DFT results

As2 In5 N1 P2 in R3m, (0001) plane strained biaxially by -0.8% | r2SCAN | lowest optical phonon at the zone centre (negative if imaginary) 32.86 cm⁻¹